Computed values

Within PET-MAD-S 1.6 (machine-learned potential), ClF₂Rb [#166] is found to have a lowest q = 0 optical phonon frequency ν_opt (minus sign if imaginary) of 63.75 cm^-1.
non-crystalline SiO₂ was studied in r2SCAN+rVV10 (remark: a learned potential made the glass), where its isochoric specific heat capacity from harmonic phonons at 100 K equals 0.254 J/g·K, its isochoric specific heat capacity from harmonic phonons at 150 K equals 0.404 J/g·K, its isochoric specific heat capacity from harmonic phonons at 200 K equals 0.532 J/g·K, its isochoric specific heat capacity from harmonic phonons at 250 K equals 0.639 J/g·K, its isochoric specific heat capacity from harmonic phonons at 300 K equals 0.731 J/g·K and its isochoric specific heat capacity from harmonic phonons at 400 K equals 0.871 J/g·K.
the Al₂GeLa₂(100) surface [#63] (4.1 Å film) was studied in r2SCAN, where its calculated E_gap equals 0.00 eV.
FeRh₂Sb₂Sc [#31] was studied in r2SCAN, where its Sc-3d N(EF) per eV per Sc atom equals 0.35, its Fe-3d N(EF) per eV per Fe atom equals 0.16, its Rh-4d N(EF) per eV per Rh atom equals 0.31, its Sb-5s N(EF) per eV per Sb atom equals 0.019 and its Sb-5p N(EF) per eV per Sb atom equals 0.30.
the CsS₂SeTi(100) surface [#2] (16.1 Å film) was studied in r2SCAN, where its surface EA equals 4.08 eV.
Within r2SCAN, As₃Si₃Ti₁₀ [#189] is found to have a DOS(EF) of 0.67 per eV per atom.
Within r2SCAN, Au₆NSr₁₂ [#148] is found to have a resistivity × MFP, worst axis of 53.0 ×10⁻¹⁶ Ω m².
ordered Rb₀.₈Li₀.₂H [#166] was studied in r2SCAN, where its lowest q = 0 optical phonon frequency ν_opt (minus sign if imaginary) equals -252.0 cm^-1, its average ε∞ equals 2.822, its n_avg (long-wavelength limit, mean over directions) equals 1.680 and its birefringence (ne − no) equals -0.007.